First-principles data

At the PET-MAD-S 1.6 (machine-learned potential) level, a two-dimensional structure of Ga₆S₂Se₃Te (remark: doubtful: the cell and its end members may not have kept one structure) shows an enthalpy of mixing from the two-dimensional end members Ga₂TeSe and Ga₂SSe of the same structure type of -8.016 meV atom⁻¹.